tetragonal Sr3Ag2Fe2O5Se2 (space group I4/mmm) was studied in HSE06, where its calculated minimum direct band gap equals 2.19 eV.